Simulation summary

Compound & Space group & Functional & Result \\
\hline
TaLiN$_2$ & P3m1, No. 156 & r2SCAN & conventional cell volume (Z = 1) 44.52 Å³ \\
VB$_4$ & Pnnm, No. 58 & r2SCAN & conventional cell volume 78.20 Å³; number of formula units Z 2 \\
Sc2TiO5 & Pnma & HSE06 & conventional cell volume (Z = 4) 354.9 Å³ \\
Sb$_2$Ga$_3$N$_3$As$_2$ & R3m, No. 160 & rev-vdW-DF2 & conventional cell volume (hexagonal axes, Z = 3) 508.6 Å³ \\
AcMgAgSb2 & P3m1 & r2SCAN+rVV10 & conventional cell volume 148.2 Å³; number of formula units Z 1 \\
La$_4$P$_3$ & I$\bar{4}$3d, No. 220 & PBEsol & conventional cell volume (Z = 4) 698.9 Å³; volume per atom 24.96 Å³ \\
Zn$_2$HgCdTe$_3$Se & Pm, No. 6 & GAM & conventional cell volume 267.1 Å³; number of atoms in the cell 8 \\
Bi4Th3O11I2 & Cm & r2SCAN+rVV10 & conventional cell volume (40 atoms) 727.6 Å³ \\
AgAsS & Pnma & r2SCAN+rVV10 & conventional cell volume 275.6 Å³; number of formula units Z 4 \\
CuNiRhHf & Pmmm, No. 47 & OFR2 & conventional cell volume (Z = 1) 54.37 Å³ \\
Pt$_3$Pd$_5$Ru & Imm2, No. 44 & PET-OMat-S (machine-learned potential) & conventional cell volume 273.5 Å³; number of atoms in the cell 18 \\
Ni3CoO7 & P-1 & r2SCAN & conventional cell volume 192.9 Å³; number of atoms in the cell 22 \\
Ga$_6$V$_6$Hf & Immm, No. 71 & r2SCAN & conventional cell volume 403.0 Å³; number of atoms in the cell 26 \\
CsAgZnSe2 & I-4m2 & r2SCAN & conventional cell volume (Z = 2) 272.6 Å³; volume per atom 27.26 Å³ \\
TiZr$_2$Te$_2$ & Cmcm, No. 63 & rVV10 & conventional cell volume (Z = 4) 504.7 Å³ \\
KTb$_{2}$NiO$_{5}$ & Pnma, #62 & r2SCAN+U & conventional cell volume 480.2 Å³; number of atoms in the cell 36 \\
Mg$_3$ScLuLa & I4/mmm, No. 139 & r2SCAN & conventional cell volume (Z = 4) 641.8 Å³ \\
PdRh$_2$Ru & P4/mmm, No. 123 & rev-vdW-DF2 & conventional cell volume 56.04 Å³; number of atoms in the cell 4 \\
Rh$_2$LaBaN$_2$ & P$\bar{4}$m2, No. 115 & r2SCAN & conventional cell volume (6 atoms) 116.0 Å³ \\
IrMnTiHf & P4mm, No. 99 & LDA & conventional cell volume (Z = 1) 57.76 Å³; volume per atom 14.44 Å³ \\
ZnHg & P4/mmm, No. 123 & r2SCAN & conventional cell volume 38.90 Å³; number of formula units Z 1; volume per atom 19.45 Å³ \\
bismuth tantalate & I4$_1$/a, No. 88 & r2SCAN & conventional cell volume 320.9 Å³; number of atoms in the cell 24 \\
LaAu2Zn5 & Immm & r2SCAN & conventional cell volume 298.9 Å³; number of atoms in the cell 16 \\
ZnIrMo & P4mm, No. 99 & LDA & conventional cell volume (Z = 2) 82.79 Å³; volume per atom 13.80 Å³ \\
CsTaSe3 & P63mc & r2SCAN+rVV10 & conventional cell volume (10 atoms) 301.3 Å³; volume per atom 30.13 Å³ \\
TcCrF$_8$ & C2/c, No. 15 & r2SCAN & conventional cell volume (40 atoms) 503.6 Å³; volume per atom 12.59 Å³ \\
rubidium tetrafluoroaurate & I4/mcm, No. 140 & r2SCAN & conventional cell volume (24 atoms) 455.0 Å³; volume per atom 18.96 Å³ \\
tetragonal GeHfIr$_{4}$Sb$_{3}$Ti$_{3}$ & P$\bar{4}$2m & r2SCAN & conventional cell volume (Z = 1) 230.8 Å³; volume per atom 19.23 Å³ \\
Ti$_{2}$CrRuN$_{4}$ & P-6m2, #187 & HISS & conventional cell volume (Z = 1) 72.59 Å³; volume per atom 9.073 Å³ \\
ZnCaNa$_2$F$_6$ & Fm$\bar{3}$m, No. 225 & HSE06 & conventional cell volume (40 atoms) 592.0 Å³; volume per atom 14.80 Å³ \\
Al$_2$PtTi & P2$_1$/m, No. 11 & r2SCAN+rVV10 & conventional cell volume (Z = 2) 120.6 Å³ \\
CuBa$_2$As$_3$ & Fmmm, No. 69 & r2SCAN+rVV10 & conventional cell volume (48 atoms) 1291 Å³ \\